Simulation summary

- CrFeCoSn (F-43m, no. 216): DFT-r2SCAN (remark: doubtful: the cells may be in different spin or electronic states, so their differences needn't come from the stated change; another spin order may be lower) magnetic moment per formula unit 8.0 μB